{"formula": "triclinic C6H17Cl2N3O5Pt", "sg": "P-1, No. 2", "xc": "r2SCAN+rVV10", "conventional cell volume [Å³]": 643.3, "number of atoms in the cell": 68}